LuBr2 (lutetium bromide) in #225 was studied in PET-OMat-S (machine-learned potential), where its softest optical mode frequency at q = 0 (negative if unstable) equals 85.24 cm^-1.
Within PET-MAD-S 1.6 (machine-learned potential), HfWRuC (hafnium tungsten ruthenium carbide) in #187 is found to have a softest optical mode frequency at q = 0 (negative if unstable) of 38.49 cm^-1.